DFT results

According to r²SCAN, tetragonal W2YSi2C in P4/mmm has an unscreened intraband plasma energy of 4.30 eV, an unscreened plasma energy (minimum over polarisation directions) of 3.95 eV, a lowest plasmon energy of 19.70 eV, an absorptance averaged over the solar spectrum in the opaque limit of 45 %, a visible transmittance T_vis at a film thickness of 10 nm of 19 % and a width of the hyperbolic frequency range of 0.00 eV. According to r²SCAN, tetragonal AlPd3Sr2Ge4 in P-4m2 has an unscreened intraband plasma energy of 4.80 eV, an unscreened plasma energy (minimum over polarisation directions) of 3.26 eV, a lowest plasmon energy of 13.21 eV, a plasmonic quality factor −ε1/ε2 at 633 nm of 0.54, an absorptance averaged over the solar spectrum in the opaque limit of 39 % and a visible transmittance T_vis at a film thickness of 10 nm of 43 %. According to r²SCAN, orthorhombic Ga2NiSm in Cmmm has an unscreened intraband plasma energy of 4.78 eV, an unscreened plasma energy (minimum over polarisation directions) of 2.43 eV, a lowest plasmon energy of 14.09 eV, a plasmonic quality factor −ε1/ε2 at 633 nm of 0.27, an absorptance averaged over the solar spectrum in the opaque limit of 43 % and a visible transmittance T_vis at a film thickness of 10 nm of 37 %. At the r²SCAN level, orthorhombic In2PdMg4 in Cmmm shows an unscreened intraband plasma energy of 5.55 eV, an unscreened plasma energy (minimum over polarisation directions) of 5.07 eV, a lowest plasmon energy of 11.65 eV, a plasmonic quality factor −ε1/ε2 at 633 nm of 0.37, an absorptance averaged over the solar spectrum in the opaque limit of 29 % and a visible transmittance T_vis at a film thickness of 10 nm of 20 %. According to r²SCAN, tetragonal Ga8CoTb2 in P4/mmm has an unscreened intraband plasma energy of 5.12 eV, an unscreened plasma energy (minimum over polarisation directions) of 3.29 eV, a lowest plasmon energy of 14.73 eV, a plasmonic quality factor −ε1/ε2 at 633 nm of 0.14, an absorptance averaged over the solar spectrum in the opaque limit of 36 % and a visible transmittance T_vis at a film thickness of 10 nm of 15 %. At the r²SCAN level, tetragonal Pt3Hf2 in I4/mmm shows an unscreened intraband plasma energy of 4.88 eV, an unscreened plasma energy (minimum over polarisation directions) of 4.13 eV, a lowest plasmon energy of 12.70 eV, an absorptance averaged over the solar spectrum in the opaque limit of 51 %, a visible transmittance T_vis at a film thickness of 10 nm of 42 % and a width of the hyperbolic frequency range of 0.00 eV. According to r²SCAN, NaCl-type LuSe has an unscreened intraband plasma energy of 6.85 eV, a lowest plasmon energy of 13.13 eV, a plasmonic quality factor −ε1/ε2 at 633 nm of 2.1, an absorptance averaged over the solar spectrum in the opaque limit of 28 %, a visible transmittance T_vis at a film thickness of 10 nm of 69 % and an interband ε2 averaged over 800–2500 nm of 3.7. According to r²SCAN, cubic AlCuCoSc in F-43m has an unscreened intraband plasma energy of 4.14 eV, a lowest plasmon energy of 14.95 eV, a plasmonic quality factor −ε1/ε2 at 633 nm of 0.14, an absorptance averaged over the solar spectrum in the opaque limit of 44 %, a visible transmittance T_vis at a film thickness of 10 nm of 35 % and an interband ε2 averaged over 800–2500 nm of 35.